{"compound": "WV₈", "space_group": "I4/mmm, no. 139", "method": "r2SCAN meta-GGA", "total magnetic moment per formula unit [μB]": 0.00}